DFT results

With r2SCAN meta-GGA, we obtain for HfTaN3 (space group R-3) a total spin moment of 0.00 μB/formula unit.